When K2GeAs2 [Ibam, No. 72] is calculated with r²SCAN with spin–orbit coupling (remark: The undoped crystal's own electrons and holes change the coefficient by 10 μV/K or more up to 10¹⁸ per cm³ at 900 K, and the second set's often at heavier doping and lower temperature too. Those values hang on the gap, and on giving electrons and holes the same relaxation time. r2SCAN usually makes a gap too narrow. HSE06 gives these bands a gap of 1.58 eV), the S (undoped, τ ∝ 1/DOS, 600 K) is 68 uV/K and the S (undoped, τ ∝ 1/DOS, 900 K) is 0 uV/K. We ran r²SCAN with spin–orbit coupling on Ag3P11 [Cm, No. 8] (remark: The undoped crystal's own electrons and holes change the coefficient by 10 μV/K or more up to 10¹⁸ per cm³ at 900 K, and the second set's often at heavier doping and lower temperature too. Those values hang on the gap, and on giving electrons and holes the same relaxation time. r2SCAN usually makes a gap too narrow. HSE06 gives these bands a gap of 1.44 eV) and found that its S (undoped, τ ∝ 1/DOS, 600 K) is 741 uV/K and its S (undoped, τ ∝ 1/DOS, 900 K) is 496 uV/K. When Sr3TeS2 [P-3m1] is calculated with r²SCAN with spin–orbit coupling, the S (undoped, τ ∝ 1/DOS, 900 K) is -392 uV/K. When NiTa2Se7 [C2/m, No. 12] is calculated with HSE06 with spin–orbit coupling, the S (undoped, τ ∝ 1/DOS, 300 K) is -20 uV/K, the S (undoped, τ ∝ 1/DOS, 600 K) is -34 uV/K and the S (undoped, τ ∝ 1/DOS, 900 K) is -47 uV/K. We ran HSE06 with spin–orbit coupling on ZnSnSbAs [R3m] and found that its S (undoped, τ ∝ 1/DOS, 300 K) is 282 uV/K, its S (undoped, τ ∝ 1/DOS, 600 K) is 67 uV/K and its S (undoped, τ ∝ 1/DOS, 900 K) is -11 uV/K. When SrP [P-62m, No. 189] is calculated with HSE06 with spin–orbit coupling, the S (undoped, τ ∝ 1/DOS, 600 K) is -675 uV/K and the S (undoped, τ ∝ 1/DOS, 900 K) is -443 uV/K. We ran HSE06 with spin–orbit coupling on ordered CdTe0.5Se0.5 [P-4m2, No. 115] and found that its S (undoped, τ ∝ 1/DOS, 600 K) is -938 uV/K and its S (undoped, τ ∝ 1/DOS, 900 K) is -629 uV/K. When KBiP2S6 [P21] is calculated with r²SCAN with spin–orbit coupling, the S (undoped, τ ∝ 1/DOS, 900 K) is -221 uV/K. When PtGeSe4 [C2/m] is calculated with HSE06 with spin–orbit coupling, the S (undoped, τ ∝ 1/DOS, 600 K) is 646 uV/K and the S (undoped, τ ∝ 1/DOS, 900 K) is 470 uV/K. We ran r²SCAN with spin–orbit coupling on ZrPtBa2O6 [Fm-3m, No. 225] and found that its S (undoped, τ ∝ 1/DOS, 900 K) is -1051 uV/K. When ε-V4Ag2O11 is calculated with HSE06 with spin–orbit coupling, the S (undoped, τ ∝ 1/DOS, 900 K) is -899 uV/K. When Au3P11 [Cm] is calculated with r²SCAN with spin–orbit coupling (remark: The undoped crystal's own electrons and holes change the coefficient by 10 μV/K or more up to 10¹⁸ per cm³ at 900 K, and the second set's often at heavier doping and lower temperature too. Those values hang on the gap, and on giving electrons and holes the same relaxation time. r2SCAN usually makes a gap too narrow. HSE06 gives these bands a gap of 1.06 eV), the S (undoped, τ ∝ 1/DOS, 600 K) is 542 uV/K and the S (undoped, τ ∝ 1/DOS, 900 K) is 371 uV/K. When B3 ZnO is calculated with r²SCAN with spin–orbit coupling (remark: The undoped crystal's own electrons and holes change the coefficient by 10 μV/K or more up to 10¹⁸ per cm³ at 900 K, and the second set's often at heavier doping and lower temperature too. Those values hang on the gap, and on giving electrons and holes the same relaxation time. r2SCAN usually makes a gap too narrow. HSE06 gives these bands a gap of 2.39 eV), the S (undoped, τ ∝ 1/DOS, 600 K) is -895 uV/K and the S (undoped, τ ∝ 1/DOS, 900 K) is -582 uV/K. We ran r²SCAN with spin–orbit coupling on tetragonal Pb3O4 and found that its S (undoped, τ ∝ 1/DOS, 900 K) is -816 uV/K. When Ba3AlSb3 [Cmce] is calculated with r²SCAN with spin–orbit coupling (remark: The undoped crystal's own electrons and holes change the coefficient by 10 μV/K or more up to 10¹⁸ per cm³ at 600 K and up to 10¹⁹ at 900 K, and the second set's often at heavier doping and lower temperature too. Those values hang on the gap, and on giving electrons and holes the same relaxation time. r2SCAN usually makes a gap too narrow. HSE06 gives these bands a gap of 0.80 eV), the S (undoped, τ ∝ 1/DOS, 600 K) is -307 uV/K and the S (undoped, τ ∝ 1/DOS, 900 K) is -244 uV/K. We ran HSE06 with spin–orbit coupling on Zn2SrP2 [P-3m1, No. 164] and found that its S (undoped, τ ∝ 1/DOS, 900 K) is 210 uV/K.